Cu2InYO4 (R-3m, No. 166), 1:1 superlattice by PBEsol (remark: doubtful) => hole effective mass (harmonic mean over directions) 4.117 mₑ
K3NbO4 (Imm2) by PBEsol (remark: doubtful) => hole effective mass (harmonic mean over directions) 3.735 mₑ
InSe (Cmcm) by rev-vdW-DF2 (remark: doubtful: the gap is so narrow that the bands may be inverted) => hole effective mass (harmonic mean over directions) 0.075 mₑ [observed: InSe (γ, R3m): hole mass 0.17 m_e (along c, photoluminescence)]
Te2BiAsCl2 (Cm, No. 8) by r²SCAN+D3(BJ) => hole effective mass (harmonic mean over directions) 0.686 mₑ, TeAsCl–TeBiCl mixing energy (P63mc endmembers as reference) -0.465 meV per atom
LiCsTeBrCl5 (P1, No. 1) by PBEsol (remark: doubtful) => hole effective mass (harmonic mean over directions) 8.364 mₑ
NiMnTe (R3m, No. 160) by OFR2 (remark: doubtful: the gap is so narrow that the bands may be inverted) => hole effective mass (harmonic mean over directions) 0.114 mₑ
Ga4NAs2Sb (I-42m, No. 121) by PBEsol (remark: doubtful: the gap is so narrow that the bands may be inverted) => hole effective mass (harmonic mean over directions) 0.564 mₑ
wurtzite-kesterite ZnAg2SiS4, under uniaxial strain of +1.5% in the [001] direction, other dimensions fixed by PBEsol => hole effective mass (harmonic mean over directions) 0.809 mₑ, total energy per atom referenced to zero strain 1.279 meV per atom, uniaxial stress (tension positive) 1.480 GPa